## Li$_4$PbO$_4$ (Cmcm, no. 63)
r2SCAN results
elastic constant C$_{44}$: 42.8 GPa
elastic constant C$_{55}$: 40.8 GPa
elastic constant C$_{66}$: 43.5 GPa

## Pnma PtSi(101) on P6/mmm YSi2(10-11)
r2SCAN+rVV10 results
work of separation per unit area: 2.15 J/m^2
shortest distance across the interface: 2.36 Å
Φ(PtSi) − Φ(YSi$_2$): 1.00 eV

## hexagonal CsCdBr$_3$, Br vacancy
DD-RSH-CAM results
(+/−) thermodynamic transition level above the valence band edge: 4.07 eV
(+/−) thermodynamic transition level below the conduction band edge: 1.67 eV

## Sr$_5$Bi$_3$ (P6$_3$/mcm, no. 193)
r2SCAN+rVV10 results
mass density: 5.84 g/cm^3
formation energy ΔE$_{cp}$ relative to the most competing phases: -43 meV per atom
E$_{coh}$ per atom: 3.27 eV/atom
total density of states (TDOS) at E$_F$: 0.05 per eV per atom
expt.: density 5.77 g/cm³ (Mn5Si3 type, X-ray diffraction)

## PtTe$_2$ (Cmcm, no. 63)
r2SCAN+rVV10 results
density of states at the Fermi level: 0.33 per eV per atom

## CsKF$_3$ (P2$_1$/m, no. 11)
r2SCAN results
heat of formation: -2.36 eV/atom

## Co$_2$ZrAl(110) surface (Fm-3m, no. 225), Co$_2$ZrAl-terminated, with Co$_2$ZrAl beneath
r2SCAN results
outward relaxation of surface Zr atoms relative to the slab center: 0.07 Å
outward relaxation of surface Al atoms relative to the slab center: -0.05 Å
outward relaxation of surface Co atoms relative to the slab center: -0.10 Å

## Na$_5$IO$_4$Cl$_2$ (Amm2, no. 38)
r2SCAN results
principal EFG component V$_{zz}$ at the I site: -48.4 ×10²¹ V/m²
electric field gradient asymmetry η at the iodine nucleus: 0.14
unsigned quadrupole coupling constant (QCC) of I: 806 MHz
max. NQR freq. (I): 241 MHz
principal EFG component V$_{zz}$ at the Cl site: -2.42 ×10²¹ V/m²
electric field gradient asymmetry η at the chlorine nucleus: 0.63

## Pt2Ge (I4/mmm)
r2SCAN results
heat of formation: -0.43 eV/atom

## Ba$_2$GeTe$_2$F$_2$ (P-4m2, no. 115)
PBEsol+SOC results
lowest optical-branch frequency at the BZ center (negative for an imaginary mode): 35.67 cm⁻¹

## Mn11IrPd6 (Pmm2)
r2SCAN results
rigidity modulus: 64 GPa
elastic modulus: 164 GPa

## Pd$_8$GaAs$_2$ (Immm, no. 71)
r2SCAN results
average interband ε₂ between 800 and 2500 nm: 38